DFT results

Crystal, Symmetry, Theory, Result, expt.
In4SnSb2Se, I-42m, vdW-DF-C09, elastic constant C44 21.96 GPa; Hill-averaged Poisson ratio 0.314; polycrystalline longitudinal sound velocity 3.381 km s⁻¹; isotropic aggregate VS 1.762 km s⁻¹; Debye characteristic temperature from elastic data 180.6 K, -
ZrCuGe, "P-62m, hexagonal", MACE-MPA-0 (machine-learned potential), elastic constant C44 110.7 GPa; Hill-averaged Poisson ratio 0.289; polycrystalline longitudinal sound velocity 5.247 km s⁻¹; isotropic aggregate VS 2.859 km s⁻¹; Debye characteristic temperature from elastic data 373.9 K, -
TiNiCuIn, F-43m, HSEsol, elastic constant C44 89.50 GPa; Hill-averaged Poisson ratio 0.336; polycrystalline longitudinal sound velocity 5.295 km s⁻¹; isotropic aggregate VS 2.632 km s⁻¹; Debye characteristic temperature from elastic data 365.1 K, -
Pt, -, DFT (r2SCAN), elastic constant C44 58.94 GPa; Hill-averaged Poisson ratio 0.410; polycrystalline longitudinal sound velocity 4.035 km s⁻¹; isotropic aggregate VS 1.578 km s⁻¹; Debye characteristic temperature from elastic data 214.4 K, "C44 76.5 GPa (single crystal, 300 K), Poisson's ratio 0.39, longitudinal speed of sound 3900 m/s (298 K), transverse speed of sound 1681 m/s (polycrystal, 293 K), Debye temperature 240 K (low-temperature value)"
ZrCuSn, "P63mc, hexagonal", PET-OMat-S (machine-learned potential), elastic constant C44 73.90 GPa; Hill-averaged Poisson ratio 0.250; polycrystalline longitudinal sound velocity 4.801 km s⁻¹; isotropic aggregate VS 2.773 km s⁻¹; Debye characteristic temperature from elastic data 343.2 K, -
Lu3Fe2Co6Ni, "R-3m, rhombohedral", PET-OMat-S (machine-learned potential), elastic constant C44 41.87 GPa; Hill-averaged Poisson ratio 0.335; polycrystalline longitudinal sound velocity 4.190 km s⁻¹; isotropic aggregate VS 2.087 km s⁻¹; Debye characteristic temperature from elastic data 288.8 K, -
ordered NbIrSi0.5Ge0.5, "P-6m2, hexagonal", PET-OMat-S (machine-learned potential), elastic constant C44 95.13 GPa; ω_max(Γ) of the simulation cell 334.7 cm^-1; Hill-averaged Poisson ratio 0.306; polycrystalline longitudinal sound velocity 5.513 km s⁻¹; isotropic aggregate VS 2.914 km s⁻¹; Debye characteristic temperature from elastic data 389.7 K, -
Na2YAgBr6, "R3, rhombohedral", DFT (r2SCAN), elastic constant C44 4.66 GPa; ω_max(Γ) of the simulation cell 204.8 cm^-1; Hill-averaged Poisson ratio 0.294; polycrystalline longitudinal sound velocity 2.365 km s⁻¹; isotropic aggregate VS 1.277 km s⁻¹; Debye characteristic temperature from elastic data 134.6 K, -
Ge8S3Se4Te, R3m, PET-MAD-S 1.6 (machine-learned potential), elastic constant C44 34.44 GPa; Hill-averaged Poisson ratio 0.218; polycrystalline longitudinal sound velocity 3.454 km s⁻¹; isotropic aggregate VS 2.074 km s⁻¹; Debye characteristic temperature from elastic data 239.3 K, -
KGaPH, "P3m1, trigonal", HISS, elastic constant C44 24.83 GPa; Hill-averaged Poisson ratio 0.219, -
CdInAsS, "R3m, rhombohedral", MACE-MPA-0 (machine-learned potential), elastic constant C44 18.16 GPa; Hill-averaged Poisson ratio 0.336; polycrystalline longitudinal sound velocity 3.997 km s⁻¹; isotropic aggregate VS 1.987 km s⁻¹; Debye characteristic temperature from elastic data 218.4 K, -
Sr2Au, Fm-3m, DFT (r2SCAN), elastic constant C44 0.89 GPa; Hill-averaged Poisson ratio 0.410, -